Simulation summary

1. zincblende gallium monophosphide: PET-OMAD-S (machine-learned potential) conventional cell volume 160.8 Å³, number of formula units Z 4
2. C2Sc3 (P-3m1, trigonal): r²SCAN+D4 unit-cell volume (5 atoms) 82.20 Å³
3. ordered Rb0.5Na0.5NiF3 (Amm2, orthorhombic): r²SCAN+rVV10 unit cell volume (20 atoms) 251.0 Å³, volume per atom 12.55 Å³
4. MgRuO3 (P6322): N12 volume of the unit cell (Z = 2) 107.2 Å³, volume per atom 10.72 Å³
5. Cu2HPTe4 (P1): PBEsol unit-cell volume (8 atoms) 188.0 Å³
6. CdMg3SeTe3 (P3m1, trigonal): PBEsol volume of the conventional unit cell 253.4 Å³, number of formula units Z 1
7. F6HfNb (I4/mmm, tetragonal): AM05 cell volume V (Z = 2) 282.2 Å³
8. C3Nb5Se6Ta (Cm, monoclinic): HSE06+D3(BJ) unit-cell volume (Z = 2) 483.9 Å³, volume per atom 16.13 Å³
9. O (oxygen) (Cmme, orthorhombic): rVV10 (remark: doubtful: it relaxed to a cell whose proportions differ from the given one's by over 8%) cell volume V (8 atoms) 95.50 Å³
10. MgPt2 (Cmcm, orthorhombic): r2SCAN unit-cell volume 185.3 Å³, number of atoms in the cell 12
11. PbSnO3 (lead metastannate) (R32, rhombohedral): PBE volume of the unit cell (hexagonal axes, Z = 6) 459.8 Å³
12. Co2ScTi (P4/mmm, tetragonal): OFR2 cell volume V (Z = 1) 55.65 Å³
13. Al3Pd2Ti (P4/mmm, tetragonal): r2SCAN conventional cell volume 89.16 Å³, number of formula units Z 1
14. rocksalt hafnium(III) nitride (Fm-3m, cubic): revTPSS unit cell volume (8 atoms) 91.78 Å³
15. AlFe3Li4O8 (P-4m2, tetragonal): r²SCAN+U cell volume 139.8 Å³, number of atoms in the cell 16, volume per atom 8.740 Å³
16. ordered Sc0.5In0.25Al0.25N (R3m, rhombohedral): vdW-DF3-opt2 unit cell volume (hexagonal axes, 24 atoms) 263.4 Å³
17. B3Ge2Ni8 (Pmmn, orthorhombic): r2SCAN cell volume (Z = 2) 255.8 Å³, volume per atom 9.840 Å³
18. Hf2O7Pb2Sr (I4/mmm, tetragonal): HSE06 volume of the conventional unit cell (Z = 2) 355.9 Å³, volume per atom 14.83 Å³
19. BeLi6N4Si (I-4, tetragonal): r2SCAN unit cell volume 190.1 Å³, number of formula units Z 2
20. VTaSi2 (P-6m2): PBE cell volume 79.63 Å³, number of formula units Z 1
21. Ba3HfTi2O9 (Cmm2): rVV10 cell volume V (30 atoms) 417.6 Å³
22. SrIrZn2 (Cm): PBEsol unit cell volume 172.6 Å³, number of atoms in the cell 8
23. SrHgTe2 (P3m1): r²SCAN+rVV10 cell volume 146.9 Å³, number of formula units Z 1
24. FeS16 (P-4): PBE unit-cell volume 983.3 Å³, number of formula units Z 1